{"compound": "NbAlB4", "space_group": "#47", "method": "MACE-MPA-0 (machine-learned potential)", "volume of the unit cell [Å³]": 53.47, "number of atoms in the cell": 6}
{"compound": "alpha-germanium(II) sulfide", "method": "rVV10", "volume of the unit cell [Å³]": 177.9, "number of formula units Z": 4}
{"compound": "SrPt4B4", "space_group": "#87", "method": "DFT-r2SCAN", "volume of the unit cell [Å³]": 248.6, "number of formula units Z": 2}
{"compound": "tin antimonide", "space_group": "#123", "method": "PET-OMAD-S (machine-learned potential)", "volume of the unit cell (Z = 3) [Å³]": 169.2}
{"compound": "CaCoOS", "space_group": "#36", "method": "DFT-r2SCAN", "volume of the unit cell (16 atoms) [Å³]": 266.0}
{"compound": "RbNaBa2P2", "space_group": "#115", "method": "AM05", "volume of the unit cell [Å³]": 210.5, "number of atoms in the cell": 6, "volume per atom [Å³]": 35.08}
{"compound": "Ta2IrAl3", "space_group": "P63/mmc", "method": "DFT-PBEsol", "volume of the unit cell [Å³]": 181.6, "number of formula units Z": 2}
{"compound": "La2Cu3Ge", "space_group": "#25", "method": "DFT-HSE06", "volume of the unit cell [Å³]": 132.2, "number of atoms in the cell": 6, "volume per atom [Å³]": 22.03}
{"compound": "Nb3P2", "space_group": "#127", "method": "PET-MAD-S 1.6 (machine-learned potential)", "volume of the unit cell [Å³]": 154.5, "number of formula units Z": 2, "volume per atom [Å³]": 15.45}
{"compound": "MoCoSi4", "space_group": "#166", "method": "PET-OMat-S (machine-learned potential)", "volume of the unit cell (hexagonal axes, Z = 3) [Å³]": 257.7}
{"compound": "WMo8", "space_group": "I4/mmm", "method": "DFT-r2SCAN", "volume of the unit cell (Z = 2) [Å³]": 282.1, "volume per atom [Å³]": 15.67}
{"compound": "TaRh6Sb", "space_group": "#139", "method": "DFT-r2SCAN", "volume of the unit cell [Å³]": 472.6, "number of atoms in the cell": 32, "volume per atom [Å³]": 14.77}
{"compound": "beta-NaFeO2-type zinc germanium dinitride", "method": "PET-OMat-S+D3(BJ) (machine-learned potential)", "volume of the unit cell (16 atoms) [Å³]": 183.6}
{"compound": "CaEu2TaO6", "space_group": "P21/c", "method": "DFT-r2SCAN", "volume of the unit cell (Z = 2) [Å³]": 273.2}
{"compound": "La2RuP", "space_group": "#38", "method": "DFT (LDA)", "volume of the unit cell (8 atoms) [Å³]": 178.4}
{"compound": "ZnWN2", "space_group": "#194", "method": "DFT-r2SCAN", "volume of the unit cell (Z = 2) [Å³]": 78.64}
{"compound": "trilithium arsenide", "space_group": "#225", "method": "PET-OMat-S (machine-learned potential)", "volume of the unit cell [Å³]": 229.5, "number of formula units Z": 4}
{"compound": "Ir7In", "space_group": "#225", "method": "SCAN", "volume of the unit cell [Å³]": 454.1, "number of atoms in the cell": 32}
{"compound": "RbPtO6I", "space_group": "#149", "method": "DFT-r2SCAN", "volume of the unit cell (9 atoms) [Å³]": 149.3, "volume per atom [Å³]": 16.59}
{"compound": "ScAu2Si", "space_group": "#63", "method": "MACE-MPA-0 (machine-learned potential)", "volume of the unit cell [Å³]": 279.5, "number of atoms in the cell": 16, "volume per atom [Å³]": 17.47}
{"compound": "RuSn4", "space_group": "#68", "method": "DFT-r2SCAN", "remark": "doubtful: this method may have relaxed the cell to another structure than the given one", "volume of the unit cell (20 atoms) [Å³]": 482.0}
{"compound": "Zr2TaN3", "space_group": "#194", "method": "DFT-r2SCAN", "volume of the unit cell [Å³]": 138.0, "number of formula units Z": 2}
{"compound": "ThP", "space_group": "Fm-3m", "method": "r2SCAN+rVV10", "volume of the unit cell [Å³]": 200.5, "number of atoms in the cell": 8}
{"compound": "ScLa", "space_group": "#129", "method": "DFT (LDA)", "volume of the unit cell [Å³]": 109.9, "number of atoms in the cell": 4}
{"compound": "SrNi4O8", "space_group": "#2", "method": "r2SCAN+U", "volume of the unit cell [Å³]": 163.3, "number of atoms in the cell": 13, "volume per atom [Å³]": 12.56}
{"compound": "Pb2ZrHfO6", "space_group": "#99", "method": "MACE-MPA-0 (machine-learned potential)", "volume of the unit cell [Å³]": 148.8, "number of formula units Z": 1}
{"compound": "gallium germanium telluride", "space_group": "#166", "method": "DFT-PBE", "volume of the unit cell (hexagonal axes) [Å³]": 558.5, "number of formula units Z": 6}
{"compound": "K3OsO5", "space_group": "#152", "method": "DFT-r2SCAN", "volume of the unit cell (27 atoms) [Å³]": 483.0}
{"compound": "TiAl2", "space_group": "#63", "method": "DFT-PBEsol", "volume of the unit cell [Å³]": 190.0, "number of atoms in the cell": 12}
{"compound": "Mg3(BO3)(OH)3", "space_group": "P63/m", "method": "DFT-r2SCAN", "volume of the unit cell [Å³]": 220.5, "number of atoms in the cell": 26}
{"compound": "RhRu6", "space_group": "C2/m", "method": "GFN1-xTB (tight binding)", "volume of the unit cell [Å³]": 197.1, "number of formula units Z": 2}
{"compound": "W3S4Se2", "space_group": "#156", "method": "r2SCAN+D3(BJ)", "volume of the unit cell [Å³]": 173.9, "number of formula units Z": 1, "volume per atom [Å³]": 19.33}